Simulation summary

At the r²SCAN level, Ni3Pt3FeMn (space group C2/m, no. 12) shows a conventional cell volume (16 atoms) of 209.7 Å³.